Simulation summary

alpha-zirconium (Zr) by r2SCAN → constant-pressure heat capacity at 300 K 24.8 J/(mol K), specific heat (300 K) 0.272 kJ/(kg K), electronic contribution to the heat capacity 0.6 J/(mol K); vs experimental value: heat capacity 25.4 J/(mol K) (α (hexagonal))
tantalum dioxide (TaO2) (space group Pbca) by r2SCAN → 50 K vibrational entropy 3.6 J/(mol K), 100 K vibrational entropy 13.8 J/(mol K), 200 K vibrational entropy 37.2 J/(mol K), 298 K vibrational entropy 57.6 J/(mol K), 600 K vibrational entropy 102.3 J/(mol K), 1000 K vibrational entropy 138.9 J/(mol K)
Au2InGa2 (space group P2_1/m) by r2SCAN → energy above the hull (EAH) 91 meV/atom, atomisation energy per atom 3.16 eV per atom, density of states at the Fermi level 0.28 per eV per atom, γ_band 3.30 mJ/(mol K²), calculated density 10.7 g cm⁻³, heat of formation with spin-orbit effects included -0.188 eV per atom
Y2ZnTe (space group R-3m) by r²SCAN+rVV10 → energy above the hull (EAH) 89 meV/atom, atomisation energy per atom 4.13 eV per atom, density of states at the Fermi level 0.63 per eV per atom, γ_band 5.96 mJ/(mol K²), calculated density 5.69 g cm⁻³, heat of formation with spin-orbit effects included -0.907 eV per atom
Ca2Ni3SnGe (space group Pmma) by r2SCAN → energy above the hull (EAH) 26 meV/atom, atomisation energy per atom 4.07 eV per atom, density of states at the Fermi level 0.53 per eV per atom, γ_band 8.75 mJ/(mol K²), calculated density 5.55 g cm⁻³, heat of formation with spin-orbit effects included -0.457 eV per atom
CoSnNb2O8 (space group Pmna) by a learned potential, harmonic, on a structure that the potential relaxed and DFT didn't → MLIP ratio of the top to the bottom of the first phonon gap (1 if gapless) 1, ZPE (MLIP) 70.3 meV/atom, vibrational entropy at 298 K by a learned potential 216 J/(mol K)
V3MoN2 (space group P3m1) by PBEsol+DMFT → electronic specific-heat coefficient γ 11.694 mJ/(mol K²)
ZrTi4Mn (space group C2/m) by r2SCAN → energy above the hull (EAH) 52 meV/atom, atomisation energy per atom 4.60 eV per atom, density of states at the Fermi level 0.72 per eV per atom, γ_band 10.26 mJ/(mol K²), calculated density 5.56 g cm⁻³
Pd4Au5 (space group I4/mmm) by PBEsol+DMFT → electronic specific-heat coefficient γ 6.066 mJ/(mol K²)
brownmillerite Ca2Co2O5 (space group Pbcm) by r²SCAN+U → energy above the hull (EAH) 70 meV/atom, density of states at the Fermi level 0.09 per eV per atom, γ_band 1.89 mJ/(mol K²), calculated density 4.32 g cm⁻³
La4NiCu3 (space group Pm) by r2SCAN → energy above the hull (EAH) 8 meV/atom, atomisation energy per atom 4.19 eV per atom, density of states at the Fermi level 0.96 per eV per atom, γ_band 18.16 mJ/(mol K²), calculated density 6.92 g cm⁻³
NiAu5 (space group Amm2) by r2SCAN → energy above the hull (EAH) 88 meV/atom, atomisation energy per atom 3.54 eV per atom, density of states at the Fermi level 0.46 per eV per atom, γ_band 6.42 mJ/(mol K²), calculated density 17.41 g cm⁻³, heat of formation with spin-orbit effects included 0.079 eV per atom